DFT-HSE06 gives Ba2Cu7(AsO4)6 (P-1) a calculated band gap of 3.6 eV.
HSEsol gives AlMg$_{2}$Pd$_{5}$ (Pbam, No. 55) an electronic density of states near the Fermi level (within about 0.4 eV) of 0.178 states/eV per atom.
DFT-PBEsol predicts that a neutral interstitial copper atom (Cu$_\text{i}$) in AgBi$_{2}$O$_{6}$Ru (R3, No. 146) (30-atom cell, from the pure elements) (remark: doubtful) has an E$_{f}$ of 0.8 eV.
DFT-r2SCAN gives Y5Cu2Ag (I4/mcm) an electric field gradient (EFG) V$_{zz}$ at copper nuclei of 3.50 ×10²¹ V/m², a Cu quadrupolar asymmetry parameter η$_{Q}$ of 0.77, an absolute value of eQV_zz/h at the copper nucleus of 18.6 MHz and a highest ν$_{NQR}$(Cu) of 10.2 MHz.